Calculated properties

When La2RhZnIn (P21/m, no. 11) is calculated with r2SCAN, the states at the Fermi level is 0.47 per eV per atom.

We ran r2SCAN on Pt8In2As (P4/mmm, no. 123) and found that its states at the Fermi level is 0.49 per eV per atom.

When LaNi3Cu (Imma) is calculated with r2SCAN, the states at the Fermi level is 0.58 per eV per atom.

When Y3NiIr (C2/m) is calculated with r2SCAN, the states at the Fermi level is 0.81 per eV per atom.